DFT results

ScPdB<sub>3</sub>(010) surface (No. 63) | RPBE | adsorption energy of H by RPBE -0.49 eV | adsorption energy of OH by RPBE -0.19 eV | adsorption energy of H less that of OH by RPBE -0.30 eV
CaNi<sub>7</sub>Pt<sub>56</sub>(111) surface (No. 225) | RPBE | adsorption energy of H by RPBE -0.43 eV | adsorption energy of OH by RPBE 0.13 eV | adsorption energy of H less that of OH by RPBE -0.56 eV